Computed values

1. ordered Al₀.₅Ga₁.₅O₃ in Cm: DFT (PBEsol) isotropically averaged linear thermal expansion coefficient (TEC) at 300 K 5.026 10⁻⁶/K, Grüneisen parameter at 300 K 0.901, molar heat capacity at constant pressure and 300 K 90.70 J/(mol K), absolute entropy at 298.15 K 82.85 J/(mol K)
2. RhCoSi₄ in P4/mmm: DFT (PBEsol) isotropically averaged linear thermal expansion coefficient (TEC) at 300 K 8.630 10⁻⁶/K, Grüneisen parameter at 300 K 1.730, molar heat capacity at constant pressure and 300 K 131.70 J/(mol K), absolute entropy at 298.15 K 136.86 J/(mol K)